Simulation summary

H4 O8 P2 Rb1 Tl1 (P2$_1$) by DFT-r2SCAN => hydrogen 1s occupation number per atom 0.4, normalized first moment of the occupied H 1s projected density of states about the VBM -7.63 eV, phosphorus 3p occupation number per atom 1.1, normalized first moment of the occupied P 3p projected density of states about the VBM -5.17 eV, oxygen 2p occupation number per atom 5.0, normalized first moment of the occupied O 2p projected density of states about the VBM -2.87 eV
In1 N1 Zr4 (P2/m) by DFT-r2SCAN => ε″(633 nm) 19